First-principles data

LDA+U run on Ba₂NiCrO₆ (P4/mmm) (remark: another spin order may be lower) finished: net moment = 1.10 μB/formula unit
HSE06 run on rutile-type zirconium oxide (P4₂/mnm) finished: total magnetic moment per formula unit = 0.00 μB
r2SCAN run on Li2O2 (C2/m) finished: net magnetisation = 0.00 μB per formula unit
RPBE run on cubic Laves phase HfZn₂ finished: net magnetisation = 0.85 μB per formula unit
PBEsol+SOC run on MnCoAl₄ (P4/mmm) (remark: another spin order may be lower) finished: total spin moment per formula unit = 1.36 μB
revPBE+D3 run on Cu₃CdTi₄O₁₂ (Im3̄) (remark: in its own antiferromagnetic order) finished: total spin moment per formula unit = 0.00 μB
r2SCAN run on Ba₂LaRuO₆ (P2₁) finished: magnetic moment per formula unit = 0.00 μB
B3LYP run on UB4 (P4/mbm) (remark: in its own antiferromagnetic order) finished: magnetic moment = 0.00 μB per formula unit
r2SCAN+rVV10 run on cuprous selenide (P4₁2₁2) finished: total magnetic moment = 0.00 μB per formula unit
DD-RSH-CAM run on Er₂Zr₂O₇ (C2/m) (remark: another spin order may be lower) finished: net magnetisation = 6.00 μB per formula unit
r2SCAN run on Ca₃Pd₂Zn₉ (Immm) finished: magnetic moment = 0.00 μB per formula unit
HSEsol run on diindium sulfide (R3̄m) finished: net magnetic moment = 0.00 μB per formula unit
PBEsol run on CoIr2 (P-3m1) (remark: other calculations of this phase find no net moment) finished: net moment = 1.57 μB/formula unit
r2SCAN run on KHg₂AlTe₄ (I222) finished: magnetic moment per formula unit = 0.00 μB
PBE run on NaBiO₂ (C2/c) finished: net moment per formula unit = 0.00 μB
HSEsol run on Bi3AsSe3 (P21/m) finished: net moment = 0.00 μB/formula unit
r2SCAN run on K₄FeCrS₄ (I222) finished: magnetic moment per formula unit = 0.00 μB
r2SCAN+rVV10 run on YNiBi (P4/nmm) finished: net moment = 0.00 μB/formula unit
r2SCAN run on Co₄IrPt₄ (C2/m) finished: total spin moment = 10.21 μB per formula unit
r2SCAN+rVV10 run on Pt₃P₄ (Pbca) finished: net magnetic moment = 0.00 μB per formula unit
r2SCAN+U run on YCr₄Ti₃O₁₂ (R3̄) finished: total magnetic moment per formula unit = 15.0 Bohr magnetons
r2SCAN run on gallium orthoborate (Cmcm) finished: net magnetisation = 0.00 μB per formula unit
r2SCAN run on Li₂Mg₂TeO₆ (C2/m) finished: magnetic moment = 0.00 μB/formula unit
r2SCAN run on Lu₃O₄F (Cc) finished: total magnetic moment = 0.00 μB/formula unit
PBE+U run on K₄CoZn₃F₁₂ (Cmmm) (remark: another spin order may be lower) finished: total magnetic moment per formula unit = 3.0 Bohr magnetons
r2SCAN+rVV10 run on CrV₂Te₃ (P6₃22) (remark: the magnetic order is undecided) finished: total spin moment = 1.00 μB/formula unit
r2SCAN+D4 run on Ga₂GeSe₄ (P3̄m1) finished: total spin moment = 0.00 μB per formula unit
r2SCAN run on Ir₅Co₄ (I4/mmm) (remark: not the ground state) finished: magnetic moment per formula unit = 8.99 μB
r2SCAN run on KCdAlAs₂ (I4̄m2) finished: net moment = 0.00 μB/formula unit
vdW-DF-cx run on CaLaGa₄ (P6/mmm) finished: magnetic moment = 0.00 μB per formula unit
r2SCAN run on YAuSi (P6₃/mmc) finished: net magnetic moment = 0.00 μB/formula unit
PBEsol run on L12 Pd₃Fe (Pm3̄m) finished: total spin moment = 4.29 μB per formula unit